Formula  Space group  Method  Specific heat capacity at 300 K [J g⁻¹ K⁻¹]
zinc borate phosphate  #8  r²SCAN  0.580
CrWO4  #65  r²SCAN+U  0.363
zinc blende aluminium arsenide  -  r²SCAN  0.432